DFT results

Crystal, Space group, Theory, Result
high tridymite (silica), -, PET-OMat-S+D3(BJ) (machine-learned potential), unit cell volume (12 atoms) 206.0 Å³; volume per atom 17.17 Å³
Mg₂Co₃Ga, #166, r²SCAN, "unit-cell volume (hexagonal axes, Z = 3) 250.5 Å³"